First-principles data

LiHfCoSn in F-43m
functional: r2SCAN+rVV10
net magnetization: 0.0 μB/atom

rhombohedral Be3ScO6B in R3, No. 146
functional: r2SCAN
net magnetization: 0.0 μB/atom

trigonal MgCaP2S6 in P312, No. 149
functional: PBE
net magnetization: 0.0 μB/atom

rhombohedral MgLiN in R-3m, No. 166
functional: r2SCAN
net magnetization: 0.0 μB/atom

tetragonal RhZr3 in I-42m, No. 121
functional: r2SCAN
net magnetization: 0.1 μB/atom

monoclinic TiNaSbO5 in Cc, No. 9
functional: r2SCAN
net magnetization: 0.0 μB/atom

rhombohedral ReCoO4Br in R3m, No. 160
functional: r2SCAN
remark: the magnetic order is undecided
net magnetization: 0.0 μB/atom

tetragonal Al2Be2Cu2Co3 in I4/mmm, No. 139
functional: r2SCAN
remark: the magnetic order is undecided
net magnetization: 0.0 μB/atom

tetragonal Al4Ni3Sc2Si6 in I4/mmm, No. 139
functional: PBE
net magnetization: 0.0 μB/atom

orthorhombic SnPtSe in Pmn21, No. 31
functional: PBE
net magnetization: 0.0 μB/atom

orthorhombic NiLi5Sb2 in Pmmn, No. 59
functional: r2SCAN
net magnetization: 0.0 μB/atom

monoclinic AuPdRbCl4 in P21/c, No. 14
functional: r2SCAN
net magnetization: 0.0 μB/atom

monoclinic Fe2La3O10 in C2/m, No. 12
functional: PBE
net magnetization: 0.0 μB/atom

tetragonal TcInO4 in I41/a, No. 88
functional: r2SCAN
net magnetization: 0.0 μB/atom

tetragonal Cs2Te in P42/mnm, No. 136
functional: r2SCAN+rVV10
net magnetization: 0.0 μB/atom

rhombohedral Ra2AsCl in R-3m, No. 166
functional: r2SCAN+rVV10
net magnetization: 0.0 μB/atom

In2Se2S in Cm
functional: r2SCAN+rVV10
net magnetization: 0.0 μB/atom

monoclinic MnO2 in C2/m, No. 12
functional: r2SCAN+U
remark: the magnetic order is undecided
net magnetization: 0.7 μB/atom

rhombohedral UMgPb2O6 in R3, No. 146
functional: r2SCAN
net magnetization: 0.0 μB/atom

tetragonal Mg2Sc in P4/nmm, No. 129
functional: r2SCAN
remark: the magnetic order is undecided
net magnetization: 0.1 μB/atom

tetragonal Co2Ce10Si5 in I422, No. 97
functional: r2SCAN
net magnetization: 0.0 μB/atom

β-NiH
functional: PBEsol
net magnetization: 0.0 μB/atom

orthorhombic ThBaO3 in Pnma, No. 62
functional: PBE
net magnetization: 0.0 μB/atom

SrC5 in Cmmm
functional: r2SCAN
net magnetization: 0.0 μB/atom